{"compound": "HfO2", "space_group": "Pbcn", "method": "SCAN", "volume of the unit cell (12 atoms) [Å³]": 143.3}
{"compound": "KBaP7", "space_group": "P21/m", "method": "r2SCAN+rVV10", "cell volume V (18 atoms) [Å³]": 508.9}
{"compound": "Be2Zn5S4Se3", "space_group": "R3m", "method": "PET-MAD-S 1.6 (machine-learned potential)", "conventional cell volume (hexagonal axes, 42 atoms) [Å³]": 813.9}
{"compound": "HfOsIrAl", "space_group": "F-43m", "method": "PBEsol", "unit cell volume [Å³]": 244.1, "number of atoms in the cell": 16}
{"compound": "ZnBeTe2", "space_group": "I-42d", "method": "r²SCAN", "unit cell volume [Å³]": 406.9, "number of atoms in the cell": 16}
{"compound": "S", "space_group": "R-3m", "method": "MACE-MPA-0+D3(BJ) (machine-learned potential)", "unit cell volume (hexagonal axes, 6 atoms) [Å³]": 135.5}
{"compound": "MnGeF6", "space_group": "P-1", "method": "r²SCAN", "volume of the unit cell (8 atoms) [Å³]": 101.9}
{"compound": "Sn6SSeTe4", "space_group": "Cm", "method": "r²SCAN", "unit-cell volume [Å³]": 746.6, "number of atoms in the cell": 24}